Calculated properties

Mg4CoCu3 (P4/mmm) was studied in DFT (PBEsol) (remark: another spin order may be lower), where its net magnetic moment per formula unit equals 0.90 μB.
Li2SeCl6 (P312) was studied in r2SCAN+rVV10, where its net magnetic moment per formula unit equals 0.00 μB.
Within r2SCAN+rVV10, NbSeS (Pnma) (remark: the magnetic order is undecided) is found to have a net moment per formula unit of 0.86 μB.
KCr8O13 (R-3) was studied in DFT (r2SCAN) (remark: another spin order may be lower), where its magnetic moment per formula unit equals 22.99 μB.
ErNi2Ge2 (I4/mmm) was studied in LDA+U (remark: other calculations of this phase find no net moment), where its net moment equals 3.00 μB/formula unit.
Within r2SCANh, TiBe16Ge15As32 (P-4) is found to have a magnetic moment per formula unit of 0.00 μB.
Within WC, Fe5Pt3 (P4/mmm) is found to have a magnetic moment of 14.46 μB/formula unit.
Within DFT (PBE), Fe3AlSi (Pm-3m) (remark: another spin order may be lower) is found to have a net magnetic moment per formula unit of 5.50 μB.
Within r2SCAN+U+rVV10, Sr2VBr6 (C2/m) (remark: the magnetic order is undecided) is found to have a total spin moment of 3.00 μB per formula unit.
Zr4TcB2As (P4/mbm) was studied in DFT (r2SCAN), where its net magnetic moment per formula unit equals 0.00 μB.
CuTiO3 (Cc) was studied in r2SCAN+U, where its total spin moment equals 0.00 μB per formula unit.
Within DFT (r2SCAN), Cu2ZrSiS5 (C2) is found to have a magnetic moment of 0.00 μB/formula unit.
Within DFT (r2SCAN), Cs2TlF6 (Fm-3m) is found to have a net magnetic moment of 1.00 μB per formula unit.
ferberite (FeWO4) (P2/c) was studied in RPBE (remark: in its own antiferromagnetic order), where its magnetic moment per formula unit equals 0.00 μB.
CoPdNi4 (F-43m) was studied in DFT (PBEsol) (remark: doubtful; another spin order may be lower), where its magnetic moment equals 4.64 μB/formula unit.
Within DFT (r2SCAN), Ir3Se8 (R-3) is found to have a total magnetic moment per formula unit of 0.00 μB.
Within r2SCAN+rVV10, Ba6Ga2NF (Fm-3m) is found to have a magnetic moment per formula unit of 1.8 μB.
Within SCAN+rVV10, Co2Ag3Cu3 (Amm2) (remark: another spin order may be lower) is found to have a magnetic moment per formula unit of 3.78 μB.
CTGS (Ca3Ga3TaSi2O14) was studied in DFT (r2SCAN), where its magnetic moment equals 0.00 μB per formula unit.
EuAu3AlGe6 (R-3c) was studied in PBE+U (remark: another spin order may be lower), where its net magnetic moment equals 7.11 μB per formula unit.
Within rev-vdW-DF2, CdTe is found to have a total magnetic moment of 0.00 μB per formula unit.
La2Be2SiO7 (P2_1) was studied in hybrid DFT (HSE06), where its magnetic moment equals 0.00 μB/formula unit.
RbSr2Co5Ge5 (P4/nmm) was studied in r2SCAN+rVV10 (remark: the magnetic order is undecided), where its total magnetic moment equals 0.00 μB/formula unit.
Fe2GeO5 (P-1) was studied in DFT (r2SCAN), where its total magnetic moment per formula unit equals 0.00 μB.
Within r2SCAN+rVV10, V2ClI5 (Amm2) (remark: another spin order may be lower) is found to have a total magnetic moment of 4.0 μB/formula unit.
CrCuSi2Te6 (R3) was studied in optPBE-vdW (remark: another spin order may be lower), where its net moment equals 2.50 μB/formula unit.
Li6Sc3Si5 (Immm) was studied in DFT (PBE), where its total spin moment equals 0.00 μB/formula unit.
K2Cu2TiSe4 (P42/mcm) was studied in DFT (r2SCAN), where its net moment equals 0.00 μB per formula unit.
Within DFT (r2SCAN), Sc5In2 (R-3m) is found to have a magnetic moment of 0.58 μB/formula unit.
Ba2Mn3As2O2 (I4/mmm) was studied in DFT (r2SCAN), where its magnetic moment equals 0.00 μB/formula unit.
Within DFT (r2SCAN), Sc5In3 (P6_3/mcm) is found to have a total spin moment per formula unit of 0.00 μB.
Within r2SCAN+rVV10, Ba2NdRuO6 (C2/m) (remark: 4f moments left out) is found to have a total magnetic moment of 0.00 μB per formula unit.